| Formula | Symmetry | System | Functional | Formation energy [eV/atom] |
|---|---|---|---|---|
| Ni0.233Co0.767Al | Pm-3m | random alloy | DFT (r2SCAN) | -0.56 |
| Cu2CdSnS2Se2 | Pc, no. 7 | - | hybrid DFT (HSE06) | -0.51 |